When Mg₂Ga₂Se₅ [P3̄m1] is calculated with r²SCAN+rVV10, the C11 is 98.8 GPa, the C12 is 36.5 GPa, the C13 is 15.0 GPa, the C33 is 55.9 GPa, the C44 is 14.5 GPa and the C14 is 1.6 GPa.